At the r2SCAN+rVV10 with HSE06 band edges level, In substituting for Zn in ZnAlSbTe [R3m] (under the most favorable growth conditions for the defect) shows a formation energy E<sub>f</sub> of the defect with charge +1 for a Fermi level at the top of the valence band of -0.45 eV and a formation energy E<sub>f</sub> of the defect with charge -1 for a Fermi level at the top of the valence band of 2.63 eV.